Formula, Symmetry, Case, Functional, Remark, Result
LaAg2Al3, P6/mmm, -, MACE-MPA-0 (machine-learned potential), -, E_form -0.4 eV per atom
C16H12N8Zn, "C2/c, no. 15", -, r²SCAN+rVV10 shifted to the HSE06 gap, -, refractive index along the b axis at 589 nm 1.71; index of refraction at 23° to the a-axis for a wavelength of 589 nm 1.71; principal refractive index at 589 nm (axis inclined 52° to c) 1.85
Y2SnSi, P21/m, -, r2SCAN, -, E_form -0.8 eV per atom
SrCa2LaS4, "P2/m, no. 10", -, r2SCAN, "metallic, and in good metals electrons carry most of the heat", B/G ratio 1.57; longitudinal acoustic velocity 5.67 km s⁻¹; sound velocity v_T (shear mode) 3.33 km s⁻¹; mean sound velocity v_m 3.69 km s⁻¹; Debye temperature (Θ_D) 377 K; minimum lattice contribution to the thermal conductivity 0.81 W m-1 K-1
Ca6MgAg2, "Immm, no. 71", -, r2SCAN, -, plasma frequency 2.77 eV; square root of the mean-square Fermi velocity 3.27 ×10⁵ m/s; bulk resistivity × electron mean free path 23.2 ×10⁻¹⁶ Ω m²; minimum plasma frequency 2.44 eV; maximum plasma frequency 3.12 eV; ρλ product along the best axis 19.3 ×10⁻¹⁶ Ω m²
BaCeMoN4, "P2_1/m, no. 11", -, r²SCAN shifted to the HSE06 gap, -, "calculated E_onset − E_g 0.02 eV; direct absorption onset at α = 10 μm⁻¹ 2.52 eV; linear absorption coefficient (direct transitions, 589 nm) 0.00 per μm; theoretical maximum power conversion efficiency of a 0.5 μm thick solar cell from direct absorption 16.3 %"
C14H18BrClN2, "P-1, no. 2", -, r²SCAN+rVV10, -, elastic constant C11 20.9 GPa; elastic constant C12 12.7 GPa; elastic constant C13 8.5 GPa; elastic constant C22 14.5 GPa; elastic constant C23 7.1 GPa; elastic constant C33 19.1 GPa
W6PCl17, "C2, no. 5", at 300 K, r²SCAN+U+rVV10, -, median velocity of phonons carrying heat along the best-conducting direction 1.0 km s⁻¹; median relaxation time of heat-carrying phonons along the highest-κ direction 13 ps
SrIrFe, "Imma, no. 74", -, SevenNet-0 (machine-learned potential), -, E_form 0.0 eV per atom
Immm RbO(011) on P42/mnm TiO2(100), -, -, r²SCAN+rVV10 with HSE06 band edges, -, VBO (RbO relative to TiO2) 2.20 eV; CBO (RbO relative to TiO2) 2.32 eV
Sc4O4Se3, "Amm2, no. 38", -, r2SCAN, has imaginary modes, ε_inf 11.5; refraction index 3.39; Δn 2.162; reflectivity below the band gap 0.296; high-frequency polarizability α_∞ 31.2 Å³ per formula unit; maximum polar-mode LO frequency ω_LO 596 cm^-1
CoRu4Ir, Amm2, -, r2SCAN, -, total DOS at the Fermi energy calculated with SOC 0.85 per eV per atom; cohesive energy including spin-orbit coupling 5.86 eV per atom
K3TaI2Cl6, C2/m, -, r²SCAN+rVV10, -, energy above the hull (EAH) 60 meV/atom; E_coh per atom 3.57 eV per atom; crystal density 3.11 g/cm^3; formation enthalpy with spin-orbit coupling -1.742 eV per atom
TaRuPdPt, Pmmm, -, r2SCAN, -, free-carrier plasma energy without interband screening 4.53 eV; minimum Drude plasma frequency over polarization directions 3.89 eV; percentage of solar radiation absorbed by an opaque slab 39 %; T_lum (film thickness 10 nm) 10 %; width of the hyperbolic frequency range 0.00 eV; interband ε_2 averaged over 800–2500 nm 33
Ga4BiAs3, "Amm2, no. 38", -, r²SCAN + SOC, "The undoped crystal's own electrons and holes change the coefficient by 10 μV/K or more up to 10¹⁹ per cm³ at 300 K, up to 10²⁰ at 600 K and up to 10²⁰ at 900 K, and the second set's often at heavier doping and lower temperature too. Those values, of which some even have their sign reversed, hang on the overlap, and on giving electrons and holes the same relaxation time. r2SCAN can close a real gap. HSE06 gives these bands a gap of 0.04 eV", intrinsic c-axis conductivity per unit relaxation time (σ_c/τ) at T = 300 K 1.5 ×10¹⁸ per Ω m s; intrinsic c-axis conductivity per unit relaxation time (σ_c/τ) at T = 600 K 4.0 ×10¹⁸ per Ω m s; intrinsic c-axis conductivity per unit relaxation time (σ_c/τ) at T = 900 K 7.3 ×10¹⁸ per Ω m s
AgMg2InO4, I-42m, -, HSE06, -, mean atomic volume 14 Å^3/atom